DFT results

- NaScP2S6 [Fdd2], at 600 K: r²SCAN median group velocity of heat-carrying phonons along the direction of lowest thermal conductivity 1.3 km/s, median relaxation time τ of the heat carriers in the most thermally resistive direction 3.4 ps
- KTlTeSe4 [Cm], neutral Te antisite on the Se site (site 2 of 2), supercell of 28 atoms: r²SCAN average outward breathing displacement of the defect's nearest neighbours 0.108 angstrom, displacement d_max of the most displaced host atom 0.130 angstrom
- SrCa2SbO6 [P1]: r²SCAN electron effective mass along a direction 20° from [001] 20 m_e
- Tl4AtBr3 [Cmmm]: r2SCAN+rVV10 V/N 38.0 Å^3/atom
- Li3Y(BO3)2 [P21/c]: r²SCAN elastic constant C46 -0.7 GPa
- PbDyCuSe3 (lead dysprosium copper selenide) [Pnma]: r2SCAN shifted to the HSE06 gap n_∞ 3.06, clamped-ion dielectric permittivity ε(∞) 9.33, refractive index at a wavelength of 589 nm 3.53, long-wavelength birefringence 0.106, birefringence at a wavelength of 589 nm 0.227, energy at which direct absorption first reaches 1 per micrometre 2.20 eV
- Ag3TcBr6Cl2 [C2/m]: r2SCAN+rVV10 nearest-neighbour Ag–Cl distance 2.49 angstrom, nearest-neighbour Tc–Br distance 2.50 angstrom
- Co12Ni12IrAu8 [P-3]: r²SCAN V/N 12.5 Å^3/atom
- benitoite-type BaZrSi3O9: r²SCAN modulus of rigidity (G) 51.1 GPa, Young's modulus 133 GPa, ν 0.30, volumetric mass density 3.78 g/cm^3, bulk modulus (K) 109 GPa, elastic anisotropy (universal index) 0.01; vs measured: density 3.82 g/cm³ (bazirite)
- AuAsTe [P-1], neutral Ar interstitial, supercell of 30 atoms: PBEsol displacement d_max of the most displaced host atom 1.636 angstrom
- Rb4CaBr6 (rubidium calcium bromide) [R-3c], holes: r2SCAN+SOC (remark: The holes are so heavy that they may hop rather than move in bands, which the calculation assumes) S at carrier concentration 1e+18 cm⁻³ and T = 900 K 790 uV/K, S at carrier concentration 1e+19 cm⁻³ and T = 900 K 592 uV/K, S at carrier concentration 1e+20 cm⁻³ and T = 900 K 394 uV/K, S at carrier concentration 1e+21 cm⁻³ and T = 900 K 200 uV/K
- TiCoAgCu [F-43m]: MACE-MPA-0 (machine-learned potential) wavenumber of the lowest-lying optical phonon at the Brillouin zone centre (negative if imaginary) 123.8 cm⁻¹
- Pd5Au [Cmmm]: MACE-MPA-0 (machine-learned potential) wavenumber of the lowest-lying optical phonon at the Brillouin zone centre (negative if imaginary) 99.33 cm⁻¹
- CaCdAsCl [R-3m]: HSE06+D3(BJ) calculated E_g 1.93 eV
- Mg3Rh2Pd intermetallic [P4/mmm]: r²SCAN ρλ along the worst axis 14.4 ×10⁻¹⁶ Ω m²
- LaPdScS3 (lanthanum palladium scandium sulfide) [P21/m]: r²SCAN V_zz at the La nucleus 7.16 ×10²¹ V/m², (V_xx − V_yy)/V_zz at the La site 0.20, absolute value of eQV_zz/h at the lanthanum nucleus 35.7 MHz, highest La NQR frequency 7.61 MHz, V_zz at the Sc nucleus -2.18 ×10²¹ V/m², (V_xx − V_yy)/V_zz at the Sc site 0.60
- Na6I5Cl [C2/m]: r2SCAN+rVV10 ⟨V_Bader⟩(Na) 10.1 Å^3, ⟨V_Bader⟩(I) 54.0 Å^3, ⟨V_Bader⟩(Cl) 40.0 Å^3
- SrMg2H6 [P-31m], -1.5% biaxial strain in the (11-20) plane: optPBE-vdW wavenumber of the lowest-lying optical phonon at the Brillouin zone centre (negative if imaginary) 104.1 cm⁻¹
- Cs3I2Cl [P-3m1]: r2SCAN+rVV10 energy offset between the first and second valence bands 0.00 eV
- NiFe2Ti3(PO4)6 [P1]: r2SCAN+U nearest-neighbour P–O distance 1.48 angstrom, nearest-neighbour Ti–O distance 1.86 angstrom, nearest-neighbour Ni–O distance 1.97 angstrom, nearest-neighbour Fe–O distance 2.10 angstrom
- HoAgSn intermetallic [P63mc]: r²SCAN R at λ = 450 nm 47 %, R at λ = 550 nm 56 %, R at λ = 633 nm 58 %, R at λ = 650 nm 57 %
- W3MoS4Te4 [P3m1]: r2SCAN+D3(BJ) wavenumber of the lowest-lying optical phonon at the Brillouin zone centre (negative if imaginary) 15.53 cm⁻¹
- Mg3Ag2Ga9 intermetallic [Immm]: r²SCAN Fermi-level DOS projected onto Ag 4d orbitals (per eV per Ag atom) 0.071, Fermi-level DOS projected onto Ga 4s orbitals (per eV per Ga atom) 0.10, Fermi-level DOS projected onto Ga 4p orbitals (per eV per Ga atom) 0.23
- K2Ca2Ge2O7 [P-31m]: r²SCAN convex hull distance ΔE_hull 2 meV/atom, cohesive energy 4.98 eV per atom, volumetric mass density 3.66 g/cm^3